- Ta2W3C2N3 (space group Amm2), (010)-plane biaxial strain: -3%: PET-MAD-S 1.6 (machine-learned potential) volume 10 Å³/atom
- Cd3SeS2 (space group Cc): r²SCAN+rVV10 volume 26 Å³/atom